DFT results

HSE gives F7 Ge1 Yb1 (P2₁) a theoretical least direct gap of 6.27 eV.
r²SCAN gives Be22 W1 (Fd3̄m) an elastic constant (C11) of 340 GPa, an elastic constant (C12) of 34.9 GPa and an elastic constant (C44) of 169 GPa.